PuAgBaS3 [Cmcm] was studied in r2SCAN+rVV10, where its N_V (300 K) equals 2.2e+19 cm^-3, its energy offset ΔE to the next same-spin valence band equals 0.14 eV and its energy separation between the spin-up and spin-down valence-band maxima equals 1.37 eV.